First-principles data

According to r2SCAN+rVV10, scheelite-type scandium vanadate (space group #88) has a conventional cell volume of 247.7 Å³ and a number of formula units Z of 4.